Computed values

| crystal | symmetry | system | functional | formation energy for E_F in the middle of the band gap [eV] |
|---|---|---|---|---|
| orthorhombic perovskite SrHfO3 | Pnma | H_i, in the growth that favours it most | r²SCAN with HSE06 band edges | 1.23 |